Calculated properties

* NiPt5Co2 (space group I4/mmm): OFR2 near-Fermi-level density of states (DOS, window half-width ≈ 0.4 eV) 1.003 states/eV per atom, degree of spin polarisation around EF -42.38 %, largest atomic spin magnetic moment 2.036 μB